Computed values

Sr2Ag5Zn2 [P4/mmm] by r2SCAN => CIE 1976 lightness 91, CIELAB a* (+ red, − green) -1, yellowness (b*) 2, chroma (C*_ab) 2
InGeMoO6 [P42nm] by r2SCAN+U => maximum spin moment within an atomic sphere 0.56 Bohr magnetons, average spin splitting in the highest 1 eV of occupied states 0.037 eV, average spin splitting within 1 eV above the conduction band minimum 0.10 eV, energy by which the best altermagnetic configuration is favored over the best non-altermagnetic one 2.5 meV per magnetic atom
RbScTe2 [P6_3/mmc] by r2SCAN shifted to the HSE06 gap + SOC => zero-frequency electronic refractive index 2.61, electronic contribution to the dielectric constant 6.83, index of refraction n for 589 nm light 3.21, birefringence Δn at long wavelengths 0.231, birefringence Δn at 589 nm 0.646, direct optical absorption onset E_onset at 1 μm⁻¹ 2.00 eV
Zr6CuGa2 [P31m], Cd_Ga center, 1 in 12 by HSE06 (remark: doubtful: the cells may differ in a second way, such as a distortion that only some of them made, so their differences needn't come from the stated change) => electronic density of states near the Fermi level (within about 0.4 eV) 0.789 states/eV per atom
CaNi2O4 [I4_1/amd] by r2SCAN+U => EFG V_zz (Ca) -4.25 ×10²¹ V/m², asymmetry parameter of the electric field gradient at Ca 0.00, Ca quadrupolar coupling magnitude 4.19 MHz, highest nuclear quadrupole resonance frequency of calcium 0.898 MHz, EFG V_zz (Ni) -1.37 ×10²¹ V/m², asymmetry parameter of the electric field gradient at Ni 0.91
MoIr2Zn [P4/mmm] by r2SCAN => DOS(E_F) (with SOC) 0.50 per eV per atom
NdPd2Ge [Pnma] by r2SCAN (remark: 4f levels left out) => calculated energy band gap 0.00 eV
Cs4FeRuO6 [Amm2] by r2SCAN+U => E_f -1.54 eV/atom